Computed values

The neutral point defect V_Nb (site 1 of 2) in NbTaTi2C2 in #156 (48 atoms per supercell) was studied in DFT-r2SCAN, where its mean density of states in a window of roughly ±0.4 eV centred on EF equals 0.684 states/eV per atom.
W2Sc2BC2 in #1 was studied in HSE03, where its mean density of states in a window of roughly ±0.4 eV centred on EF equals 0.351 states/eV per atom.
Within DFT-HSE06, WNb11 in #71 (uniaxially strained by +0.75% along [010]) is found to have a mean density of states in a window of roughly ±0.4 eV centred on EF of 1.107 states/eV per atom.
Within DFT-PBEsol, Nb substituting for Ti in δ′-Ti2N in I41/amd (5% Nb) is found to have a mean density of states in a window of roughly ±0.4 eV centred on EF of 0.476 states/eV per atom.
AlRu2Mn in #166 was studied in DFT-PBEsol, where its mean density of states in a window of roughly ±0.4 eV centred on EF equals 0.446 states/eV per atom and its largest local magnetic moment (spin contribution) equals 2.460 μ_B.
AgSc3CdMg in #139 (-1% equibiaxial strain in (110)) was studied in DFT-PBEsol, where its mean density of states in a window of roughly ±0.4 eV centred on EF equals 1.017 states/eV per atom, its energy difference ΔE with respect to the unstrained lattice equals 1.316 meV atom⁻¹ and its mean in-plane normal stress in the tension-positive convention equals -0.892 GPa.
Within DFT-PBEsol, AlMo4W2Ti in #160 (R3m ordering, 50% unlike pairs) is found to have a mean density of states in a window of roughly ±0.4 eV centred on EF of 0.854 states/eV per atom and a configurational energy relative to the ordered R-3m structure containing 100% unlike pairs of 14.66 meV atom⁻¹.
PtSnHf2Se8 in #10 (+2.4% strain along [100], no Poisson relaxation) was studied in DFT (LDA), where its mean density of states in a window of roughly ±0.4 eV centred on EF equals 0.274 states/eV per atom.